Simulation summary

When orthorhombic AgCl2F2K2 (space group Cmce) is calculated with r²SCAN, the electron density of states mass is 11 m_e, the effective density of conduction states at 300 K is 9.5e+20 per cm³, the distance to the next conduction band of its spin is 0.00 eV, the hole mass is 2.0 m_e, the hole density of states mass is 2.8 m_e and the effective density of valence states at 300 K is 1.2e+20 per cm³.
When trigonal AgPo2Sc (space group P-3m1) is calculated with r²SCAN+rVV10, the electron density of states mass is 3.1 m_e, the effective density of conduction states at 300 K is 1.4e+20 per cm³, the distance to the next conduction band is 0.79 eV, the hole mass is 0.20 m_e, the hole density of states mass is 0.47 m_e and the effective density of valence states at 300 K is 8e+18 per cm³.
We ran r²SCAN+rVV10 on cubic AgBr6Cs2Pu (space group Fm-3m) and found that its electron density of states mass is 8.1 m_e, its effective density of conduction states at 300 K is 5.8e+20 per cm³, its distance to the next conduction band of its spin is 0.00 eV, its hole density of states mass is 23 m_e, its effective density of valence states at 300 K is 2.7e+21 per cm³ and its distance to the next valence band of its spin is 0.18 eV.
We ran r²SCAN on orthorhombic FH3Mg2 (space group Cmcm) and found that its electron density of states mass is 1.2 m_e, its effective density of conduction states at 300 K is 3.4e+19 per cm³, its distance to the next conduction band is 0.00 eV, its hole mass is 1.5 m_e, its hole density of states mass is 2.4 m_e and its effective density of valence states at 300 K is 9.5e+19 per cm³.
We ran r²SCAN+rVV10 on orthorhombic F2OSi (space group Pnna) and found that its electron density of states mass is 0.64 m_e, its effective density of conduction states at 300 K is 1.3e+19 per cm³, its distance to the next conduction band is 0.64 eV, its hole mass is 10 m_e, its hole density of states mass is 10 m_e and its effective density of valence states at 300 K is 8.2e+20 per cm³.
We ran r²SCAN+rVV10 on triclinic C14H14N4O6 (space group P-1) and found that its electron density of states mass is 4.4 m_e, its effective density of conduction states at 300 K is 2.3e+20 per cm³, its distance to the next conduction band is 0.09 eV, its hole mass is 18 m_e, its hole density of states mass is 15 m_e and its effective density of valence states at 300 K is 1.4e+21 per cm³.
When monoclinic CuF4Ni (space group P21/c) is calculated with r²SCAN+U, the electron density of states mass is 14 m_e, the effective density of conduction states at 300 K is 1.3e+21 per cm³, the distance to the next conduction band of its spin is 2.47 eV, the hole mass is 6.4 m_e, the hole density of states mass is 9.9 m_e and the effective density of valence states at 300 K is 7.8e+20 per cm³.
When orthorhombic As2Cs2InK (space group Ibam) is calculated with r²SCAN+rVV10, the electron density of states mass is 0.19 m_e, the effective density of conduction states at 300 K is 2e+18 per cm³, the distance to the next conduction band is 0.53 eV, the hole mass is 1.5 m_e, the hole density of states mass is 2.5 m_e and the effective density of valence states at 300 K is 1e+20 per cm³.
We ran r²SCAN on orthorhombic B24Be2C (space group C222) and found that its electron density of states mass is 0.99 m_e, its effective density of conduction states at 300 K is 2.5e+19 per cm³, its distance to the next conduction band is 0.04 eV, its hole mass is 0.99 m_e, its hole density of states mass is 2.9 m_e and its effective density of valence states at 300 K is 1.2e+20 per cm³.
We ran r²SCAN on tetragonal CaCsH4Rb (space group I4mm) and found that its electron density of states mass is 3.2 m_e, its effective density of conduction states at 300 K is 1.5e+20 per cm³, its distance to the next conduction band is 0.90 eV, its hole mass is 1.6 m_e, its hole density of states mass is 4.5 m_e and its effective density of valence states at 300 K is 2.4e+20 per cm³.
We ran r²SCAN+rVV10 on hexagonal Bi2CsK3Zn (space group P63/mmc) and found that its electron density of states mass is 0.18 m_e, its effective density of conduction states at 300 K is 1.9e+18 per cm³, its distance to the next conduction band is 0.87 eV, its hole mass is 1.6 m_e, its hole density of states mass is 5.3 m_e and its effective density of valence states at 300 K is 3.1e+20 per cm³.
We ran r²SCAN on monoclinic F2K2O5P2 (space group C2/c) and found that its electron density of states mass is 0.56 m_e, its effective density of conduction states at 300 K is 1.1e+19 per cm³, its distance to the next conduction band is 2.04 eV, its hole mass is 19 m_e, its hole density of states mass is 15 m_e and its effective density of valence states at 300 K is 1.5e+21 per cm³.
We ran r²SCAN+U on monoclinic GeKO5U (space group C2/c) and found that its electron density of states mass is 5.7 m_e, its effective density of conduction states at 300 K is 3.4e+20 per cm³, its distance to the next conduction band of its spin is 0.05 eV, its hole density of states mass is 39 m_e, its effective density of valence states at 300 K is 6.2e+21 per cm³ and its distance to the next valence band of its spin is 1.08 eV.
We ran r²SCAN+U on tetragonal CrInO6Sb (space group P42nm) and found that its electron density of states mass is 6.3 m_e, its effective density of conduction states at 300 K is 4e+20 per cm³, its distance to the next conduction band of its spin is 0.00 eV, its distance to the conduction bottom of the other spin is 1.88 eV, its hole mass is 3.2 m_e and its hole density of states mass is 2.8 m_e.
When orthorhombic Br3Fr2Li (space group Cmcm) is calculated with r²SCAN+rVV10, the electron density of states mass is 0.32 m_e, the effective density of conduction states at 300 K is 4.6e+18 per cm³, the distance to the next conduction band is 0.81 eV, the hole mass is 2.5 m_e, the hole density of states mass is 3.8 m_e and the effective density of valence states at 300 K is 1.9e+20 per cm³.
When triclinic In2O16Rb2Te6 (space group P-1) is calculated with r²SCAN, the electron density of states mass is 4.3 m_e, the effective density of conduction states at 300 K is 2.2e+20 per cm³, the distance to the next conduction band is 0.32 eV, the hole mass is 3.6 m_e, the hole density of states mass is 5.1 m_e and the effective density of valence states at 300 K is 2.9e+20 per cm³.
We ran r²SCAN+rVV10 on BaAg2GeSe4 (space group I222) and found that its electron density of states mass is 0.44 m_e, its effective density of conduction states at 300 K is 7.3e+18 per cm³, its distance to the next conduction band is 1.68 eV, its hole mass is 0.38 m_e, its hole density of states mass is 0.38 m_e and its effective density of valence states at 300 K is 6e+18 per cm³.
We ran r²SCAN+rVV10 on monoclinic C14H18BrNO4S (space group P21) and found that its electron density of states mass is 13 m_e, its effective density of conduction states at 300 K is 1.2e+21 per cm³, its distance to the next conduction band is 0.00 eV, its hole density of states mass is 24 m_e, its effective density of valence states at 300 K is 3e+21 per cm³ and its distance to the next valence band is 0.00 eV.
When monoclinic Cl5InMnSr (space group C2/c) is calculated with r²SCAN+U+rVV10, the electron density of states mass is 4.2 m_e, the effective density of conduction states at 300 K is 2.2e+20 per cm³, the distance to the next conduction band of its spin is 0.12 eV, the hole mass is 6.0 m_e, the hole density of states mass is 5.3 m_e and the effective density of valence states at 300 K is 3.1e+20 per cm³.
We ran r²SCAN+rVV10 on monoclinic CdNa2PuSe4 (space group P2/m) and found that its electron density of states mass is 8.5 m_e, its effective density of conduction states at 300 K is 6.2e+20 per cm³, its distance to the next conduction band of its spin is 0.00 eV, its hole mass is 1.1 m_e, its hole density of states mass is 1.5 m_e and its effective density of valence states at 300 K is 4.5e+19 per cm³.
When monoclinic AcNa3Pu2S6 (space group C2/m) is calculated with r²SCAN, the electron density of states mass is 18 m_e, the effective density of conduction states at 300 K is 1.9e+21 per cm³, the distance to the next conduction band of its spin is 0.00 eV, the hole density of states mass is 23 m_e, the effective density of valence states at 300 K is 2.7e+21 per cm³ and the distance to the next valence band of its spin is 0.00 eV.
When ScVCo2Sb2 (space group Pmn21) is calculated with r²SCAN, the electron density of states mass is 3.1 m_e, the effective density of conduction states at 300 K is 1.4e+20 per cm³, the distance to the next conduction band is 0.00 eV, the hole mass is 1.5 m_e, the hole density of states mass is 2.9 m_e and the effective density of valence states at 300 K is 1.2e+20 per cm³.
When monoclinic Br6K3Ti (space group P21/c) is calculated with r²SCAN+U+rVV10, the electron density of states mass is 7.1 m_e, the effective density of conduction states at 300 K is 4.7e+20 per cm³, the distance to the next conduction band of its spin is 0.00 eV, the distance to the conduction bottom of the other spin is 0.68 eV, the hole mass is 15 m_e and the hole density of states mass is 9.8 m_e.
We ran r²SCAN+rVV10 on Na8Bi2Te (space group Immm) and found that its electron density of states mass is 0.088 m_e, its effective density of conduction states at 300 K is 6.5e+17 per cm³, its distance to the next conduction band is 1.53 eV, its hole mass is 0.56 m_e, its hole density of states mass is 1.2 m_e and its effective density of valence states at 300 K is 3.2e+19 per cm³.